DFT results

PET-MAD-S 1.6 (machine-learned potential) run on scandium zirconium copper silicide ScZrCu2Si4 in P4mm, No. 99 finished: volume of the conventional unit cell = 124.8 Å³, number of formula units Z = 1, volume per atom = 15.59 Å³
r2SCAN+rVV10 run on ordered Sn0.2Ge0.8Te in R3m, No. 160 finished: unit-cell volume (hexagonal axes) = 842.1 Å³, number of atoms in the cell = 30, volume per atom = 28.07 Å³
DFT-PBE run on cadmium zinc telluride Cd2ZnTe3 in Cm, No. 8 finished: unit cell volume = 814.3 Å³, number of atoms in the cell = 24
DFT-PBEsol run on barium aluminate (BaAl2O4) in C2, No. 5 finished: conventional cell volume = 413.5 Å³, number of formula units Z = 4
DFT-r2SCAN run on ordered AcHg0.5Cd0.5 in Fm-3m, No. 225 finished: cell volume V (16 atoms) = 532.0 Å³
r2SCAN+rVV10 run on PtP2I2 in P2_1/c, No. 14 finished: unit cell volume (10 atoms) = 277.8 Å³, volume per atom = 27.78 Å³
r2SCAN+D3(BJ) run on rubidium platinum selenide RbPt2Se3 in R-3m, No. 166 finished: unit cell volume (hexagonal axes, Z = 6) = 941.0 Å³
r2SCAN+U run on Ti(SO3)2 in P21/c finished: unit cell volume = 238.3 Å³, number of atoms in the cell = 18, volume per atom = 13.24 Å³
DFT-r2SCAN run on intermetallic Ti2NiRh in P4/mmm, No. 123 finished: conventional cell volume (Z = 1) = 56.16 Å³
DFT-r2SCAN run on V2BaTeO8 in C2/m, No. 12 finished: unit cell volume (24 atoms) = 396.5 Å³
r2SCAN+rVV10 run on mercury manganese gallium selenide HgMnGa4Se8 in C2, No. 5 finished: conventional cell volume (Z = 2) = 702.2 Å³
DFT-r2SCAN run on CdHOBr in P6_3mc, No. 186 finished: conventional cell volume (8 atoms) = 131.5 Å³, volume per atom = 16.43 Å³
PBEsol+U run on lead iron niobium oxide Pb2FeNbO6 in P4/mmm, No. 123 finished: unit cell volume (Z = 1) = 126.6 Å³
DFT-r2SCAN run on cesium potassium calcium fluoride Cs3KCa2F9 in P-3m1, No. 164 finished: cell volume (15 atoms) = 303.4 Å³
DFT-PBEsol run on sodium copper chloride Na4CuCl5 in R3m, No. 160 finished: volume of the unit cell (hexagonal axes, Z = 3) = 791.4 Å³, volume per atom = 26.38 Å³
PBE+D3(BJ) run on magnesium thioaluminate (MgAl2S4) in R-3m, No. 166 finished: volume of the unit cell (hexagonal axes) = 423.7 Å³, number of atoms in the cell = 21, volume per atom = 20.18 Å³
DFT-r2SCAN run on Mg4AgAu5 in P4/mmm finished: unit cell volume = 174.8 Å³, number of atoms in the cell = 10, volume per atom = 17.48 Å³
PET-OMAD-S+D3(BJ) (machine-learned potential) run on sodium indium telluride NaInTe2 in I4/mcm, No. 140 finished: unit cell volume = 441.9 Å³, number of formula units Z = 4, volume per atom = 27.62 Å³
DFT-r2SCAN run on Sr2YScAg4Zn2 in C222 finished: unit cell volume (20 atoms) = 489.9 Å³
DFT-HSE06 run on BaSrSTe in R3m finished: unit cell volume (hexagonal axes) = 420.1 Å³, number of formula units Z = 3, volume per atom = 35.00 Å³
DFT (LDA) run on Hf3N4 in Fd-3m (remark: doubtful) finished: cell volume V (Z = 8) = 713.7 Å³
DFT-r2SCAN run on Zr7C6Bi2 in P-3m1, No. 164 finished: unit cell volume = 246.3 Å³, number of atoms in the cell = 15, volume per atom = 16.42 Å³
MACE-MPA-0 (machine-learned potential) run on Sn2GeSiO8 in Cmm2, No. 35 finished: unit-cell volume = 254.9 Å³, number of formula units Z = 2
DFT-PBE run on Ho6WO12 in R-3 finished: unit cell volume (hexagonal axes) = 772.4 Å³, number of formula units Z = 3